When ScF3(110) with a VFeSb(110) overlayer is calculated with r2SCAN+rVV10 with HSE06 band edges, the valence band offset E_v(VFeSb) − E_v(ScF3) is 6.41 eV and the conduction band offset E_c(VFeSb) − E_c(ScF3) is -0.93 eV.
When C2/m Sc2Si2O7(110) on Pnma MoO3(100) is calculated with r2SCAN+rVV10 with HSE06 band edges, the valence band offset E_v(Sc2Si2O7) − E_v(MoO3) is 1.34 eV and the conduction band offset E_c(Sc2Si2O7) − E_c(MoO3) is 4.52 eV.
When Si2N2O(010) with a B(10-11) overlayer is calculated with r2SCAN+rVV10 with HSE06 band edges, the valence band offset E_v(B) − E_v(Si2N2O) is 3.09 eV and the conduction band offset E_c(B) − E_c(Si2N2O) is -1.51 eV.
When Fm-3m RbBr(100) on Fd-3m Si(100) is calculated with r2SCAN+rVV10 with HSE06 band edges, the valence band offset E_v(RbBr) − E_v(Si) is -2.40 eV and the conduction band offset E_c(RbBr) − E_c(Si) is 1.84 eV.
When Sr3P2O8(0001) with a cubic HfO2(111) overlayer is calculated with r2SCAN+rVV10 with HSE06 band edges, the valence band offset E_v(HfO2) − E_v(Sr3P2O8) is -2.09 eV and the conduction band offset E_c(HfO2) − E_c(Sr3P2O8) is -4.19 eV.
When InP(110) with an AgI(110) overlayer is calculated with r2SCAN+rVV10 with HSE06 band edges, the valence band offset E_v(AgI) − E_v(InP) is -0.293 eV and the conduction band offset E_c(AgI) − E_c(InP) is 0.601 eV.
When Cmc21 BaMgF4(010) on Fd-3m ZnGa2O4(110) is calculated with r2SCAN+rVV10 with HSE06 band edges, the valence band offset E_v(BaMgF4) − E_v(ZnGa2O4) is -2.47 eV and the conduction band offset E_c(BaMgF4) − E_c(ZnGa2O4) is 2.58 eV.
We ran r2SCAN+rVV10 with HSE06 band edges on Pnnm PtO2(010) on Fd-3m Si(110) and found that its valence band offset E_v(PtO2) − E_v(Si) is -0.256 eV and its conduction band offset E_c(PtO2) − E_c(Si) is 0.741 eV.
When InP(110) with a cubic CdS(110) overlayer is calculated with r2SCAN+rVV10 with HSE06 band edges, the valence band offset E_v(CdS) − E_v(InP) is -0.87 eV. Experimentally, the interface of InP with CdS has a valence band offset of 0.77 eV (InP's edge is the higher, (110) face, crystalline CdS on InP(110), photoemission).
We ran r2SCAN+rVV10 with HSE06 band edges on P-3m1 CaMg2N2(0001) on Pn-3m Cu2O(111) and found that its valence band offset E_v(CaMg2N2) − E_v(Cu2O) is 0.401 eV and its conduction band offset E_c(CaMg2N2) − E_c(Cu2O) is 1.75 eV.
We ran r2SCAN+rVV10 with HSE06 band edges on Cu2ZnGeSe4(101) with a SiO2(100) (P41212) overlayer and found that its valence band offset E_v(SiO2) − E_v(Cu2ZnGeSe4) is -4.12 eV and its conduction band offset E_c(SiO2) − E_c(Cu2ZnGeSe4) is 2.64 eV.
When Cu2ZnSnS4(001) with a BiOI(001) overlayer, lattice match 2 is calculated with r2SCAN+rVV10 with HSE06 band edges, the valence band offset E_v(BiOI) − E_v(Cu2ZnSnS4) is -1.92 eV and the conduction band offset E_c(BiOI) − E_c(Cu2ZnSnS4) is -1.24 eV.
When LaRhO3(110) with a Ca2SnO4(010) overlayer is calculated with r2SCAN+rVV10 with HSE06 band edges, the valence band offset E_v(Ca2SnO4) − E_v(LaRhO3) is -2.09 eV and the conduction band offset E_c(Ca2SnO4) − E_c(LaRhO3) is 0.24 eV.
We ran r2SCAN+rVV10 with HSE06 band edges on tetragonal PbTiO3(210) with a RbI(110) overlayer and found that its valence band offset E_v(RbI) − E_v(PbTiO3) is -0.10 eV and its conduction band offset E_c(RbI) − E_c(PbTiO3) is 1.64 eV.
When CuCl(100) with a ZnSiAs2(100) overlayer, lattice match 2 is calculated with r2SCAN+rVV10 with dielectric-dependent hybrid r2SCAN band edges (remark: this method missed its lab check), the valence band offset E_v(ZnSiAs2) − E_v(CuCl) is 1.14 eV and the conduction band offset E_c(ZnSiAs2) − E_c(CuCl) is -0.14 eV.
When Fm-3m SrSe(100) on P63/mmc MoTe2(0001) is calculated with r2SCAN+rVV10 with HSE06 band edges, the valence band offset E_v(SrSe) − E_v(MoTe2) is 0.00704 eV and the conduction band offset E_c(SrSe) − E_c(MoTe2) is 1.74 eV.